{"formula": "CoTi5", "sg": "P63/mmc, #194", "case": "point defect V_Co^{0}, titanium-rich, 36 atoms/cell", "xc": "GGA-PBEsol", "E_f [eV]": 1.11}
{"formula": "InHfMg2", "sg": "P4/mmm, #123", "case": "point defect V_Mg^{0}, 32-atom cell, μi = μi(pure element)", "xc": "MACE-MPA-0 (machine-learned potential)", "E_f [eV]": 1.35}
{"formula": "In4Ga2PAs5", "sg": "Pm", "case": "neutral In-on-Ga antisite (site 1 of 2), 24-atom cell, from the pure elements", "xc": "HSE", "remark": "doubtful: it includes the strain energy of another functional's geometry", "E_f [eV]": 0.20}
{"formula": "Mg4CdZnSe6", "sg": "P2/m", "case": "neutral Se vacancy (site 4 of 4), 24-atom cell, from the pure elements", "xc": "PET-MAD-S 1.6 (machine-learned potential)", "E_f [eV]": 4.01}
{"formula": "Zr2VTe6", "case": "neutral Te vacancy (next to 3 Zr) in a sheet, 27-atom cell, from the pure elements", "xc": "GGA-PBEsol", "E_f [eV]": 2.09}
{"formula": "Sn4GeSe10", "sg": "P-3m1, #164", "case": "point defect V_Se^{0} (site 5 of 5), 45-atom cell, μi = μi(pure element)", "xc": "r²SCAN+D3(BJ)", "E_f [eV]": 1.52}
{"formula": "Fe3YBa2O8", "sg": "P4/mmm, #123", "case": "point defect V_O^{0}, Wyckoff position 2h (0.5, 0.5, 0.32), in the O-rich limit", "xc": "r²SCAN+U", "E_f [eV]": 3.76}
{"formula": "Al4AuPt3La2", "sg": "P-4m2, #115", "case": "point defect V_Pt^{0} (5-fold site), 40-atom cell, μi = μi(pure element)", "xc": "PET-OMat-S (machine-learned potential)", "E_f [eV]": 3.10}